{"formula": "Al₃As₂Sb", "sg": "Immm", "xc": "GGA-PBEsol", "remark": "without LO-TO splitting", "highest phonon wavenumber at q = 0 (without LO–TO splitting) [cm-1]": 293}
{"formula": "ordered Ga₀.₅Al₀.₅N", "sg": "R3m", "xc": "HSE12s", "remark": "without LO-TO splitting", "highest phonon wavenumber at q = 0 (without LO–TO splitting) [cm-1]": 829}
{"formula": "BiLuO₄", "sg": "I4₁/a", "xc": "r2SCAN meta-GGA", "remark": "has imaginary modes; without LO-TO splitting", "highest phonon wavenumber at q = 0 (without LO–TO splitting) [cm-1]": 644}
{"formula": "Zn₅MgO₆", "sg": "P-3m1", "case": "+1% [0001] uniaxial strain", "xc": "r2SCAN+D4", "remark": "without LO-TO splitting", "highest phonon wavenumber at q = 0 (without LO–TO splitting) [cm-1]": 621}
{"formula": "Cu₃AsSe₄", "sg": "P-43m", "case": "P = 1 GPa", "xc": "r2SCAN meta-GGA", "remark": "without LO-TO splitting", "highest phonon wavenumber at q = 0 (without LO–TO splitting) [cm-1]": 219}
{"formula": "BiAuSr₂O₆", "sg": "C2/m", "xc": "GGA-PBEsol", "remark": "without LO-TO splitting", "highest phonon wavenumber at q = 0 (without LO–TO splitting) [cm-1]": 664}
{"formula": "V₂MgSe₄", "sg": "C2/m", "xc": "r2SCAN meta-GGA", "remark": "without LO-TO splitting", "highest phonon wavenumber at q = 0 (without LO–TO splitting) [cm-1]": 320}
{"formula": "Al₄Sr", "sg": "I4/mmm", "xc": "r2SCAN meta-GGA", "remark": "without LO-TO splitting", "highest phonon wavenumber at q = 0 (without LO–TO splitting) [cm-1]": 368}
{"formula": "TiY₂SrN₄", "sg": "Cmcm", "xc": "r2SCAN meta-GGA", "remark": "has imaginary modes; without LO-TO splitting", "highest phonon wavenumber at q = 0 (without LO–TO splitting) [cm-1]": 812}
{"formula": "Ge2Nb2O7", "sg": "C2/m", "xc": "optPBE-vdW", "remark": "without LO-TO splitting", "highest phonon wavenumber at q = 0 (without LO–TO splitting) [cm-1]": 798}
{"formula": "ZrLi₄S₄", "sg": "I-42m", "xc": "r2SCAN meta-GGA", "remark": "without LO-TO splitting", "highest phonon wavenumber at q = 0 (without LO–TO splitting) [cm-1]": 460}
{"formula": "sternbergite (Fe₂AgS₃)", "xc": "r2SCAN meta-GGA", "remark": "without LO-TO splitting", "highest phonon wavenumber at q = 0 (without LO–TO splitting) [cm-1]": 376}
{"formula": "Zn₃La₂Si", "sg": "Fmmm", "xc": "GGA-PBEsol", "remark": "without LO-TO splitting", "highest phonon wavenumber at q = 0 (without LO–TO splitting) [cm-1]": 297}
{"formula": "SnNi₂V", "sg": "Fm-3m", "case": "fixed NbNi₂Sn cell", "xc": "GGA-PBEsol", "remark": "without LO-TO splitting", "highest phonon wavenumber at q = 0 (without LO–TO splitting) [cm-1]": 178}
{"formula": "GaAl4N5", "sg": "R3m", "case": "at 8 GPa", "xc": "r2SCAN meta-GGA", "remark": "without LO-TO splitting", "highest phonon wavenumber at q = 0 (without LO–TO splitting) [cm-1]": 901}
{"formula": "InTlCs₂Br₄", "sg": "P2/m", "xc": "GGA-PBEsol", "remark": "without LO-TO splitting", "highest phonon wavenumber at q = 0 (without LO–TO splitting) [cm-1]": 90}